Simulation summary

We ran r2SCAN meta-GGA on RuBiO$_{4}$ in Pna2$_{1}$, No. 33 and found that its cell volume per atom is 13 A^3/atom.
We ran r2SCAN+rVV10 on neptunium(III) iodide in Cmcm, No. 63 and found that its hole effective mass along a is 0.88 mₑ and its hole mass along the b-axis is 7.0 mₑ.
We ran r2SCAN+rVV10 with HSE06 band edges on Sb on Te's site in rock-salt SrTe in Fm-3m and found that its zero-phonon line for electron capture in charge state 0 is 1.53 eV, its lattice relaxation energy for electron capture by the 0 charge state is 0.35 eV, its mean phonon energy of the q → q − 1 electron-capture transition with q = 0 is 16 meV, its lower bound on the electron–phonon coupling strength (Huang–Rhys S) for electron capture at defect charge 0 is 21.7, its classical barrier for nonradiative electron capture in the 0 charge state is 0.98 eV and its PL band maximum ħω_max for radiative capture of a CBM electron in charge state 0 is 1.18 eV.
When crystalline NbTaN2 on amorphous HfO2 with 4.5 O/nm² between them is calculated with r2SCAN meta-GGA (remark: a learned potential made the glass; this method failed its lab check), the effective work function (EWF) is 4.597 eV.
When ScAg$_{3}$F$_{6}$ in P6$_{3}$22, No. 182 is calculated with r2SCAN meta-GGA, the Sc–F nearest-neighbor distance is 2.02 Å and the Ag–F nearest-neighbor distance is 2.34 Å.
When R-3m Y2C(10-14) on Fm-3m LaSb(100) is calculated with r2SCAN+rVV10, the interface separation energy is 1.12 J/m2, the closest atomic contact across the interface is 2.83 Å and the contact potential difference Φ(Y$_{2}$C) − Φ(LaSb) is -1.02 eV.
We ran r2SCAN meta-GGA on Zn$_{3}$RhSc$_{4}$ in P4/mmm, No. 123 and found that its E$_{f}$ is -0.6 eV/atom.
We ran r2SCAN+rVV10 on AsI3 in R-3 and found that its bulk-to-shear modulus ratio is 1.02, its longitudinal wave speed c$_{L}$ is 2.06 km s⁻¹, its transverse speed of sound is 1.34 km s⁻¹, its Debye velocity is 1.47 km s⁻¹, its Θ$_{D}$ is 131 K and its minimum lattice contribution to the thermal conductivity is 0.23 W/mK.
When PdNb in P2/m, No. 10 is calculated with r2SCAN meta-GGA, the average Pd-site bond length (12 nearest neighbors) is 2.835 Å.
We ran r2SCAN meta-GGA on MnInCrS4 in Imma and found that its average phonon frequency of the Mn atoms is 164 cm-1, its average phonon frequency of the In atoms is 123 cm-1, its average phonon frequency of the Cr atoms is 224 cm-1 and its average phonon frequency of the S atoms is 254 cm-1.
When Al$_{6}$Zn$_{3}$La$_{2}$ in P-62m, No. 189 is calculated with r2SCAN meta-GGA (remark: metallic, and in good metals electrons carry most of the heat), the bulk-to-shear modulus ratio is 1.21, the longitudinal wave speed c$_{L}$ is 5.85 km s⁻¹, the transverse speed of sound is 3.67 km s⁻¹, the Debye velocity is 4.04 km s⁻¹, the Θ$_{D}$ is 441 K and the minimum lattice contribution to the thermal conductivity is 0.99 W/mK.
When OsFeRaO$_{6}$ in P312, No. 149 is calculated with r2SCAN+U, the net magnetic moment μ is 0.0 μB per atom.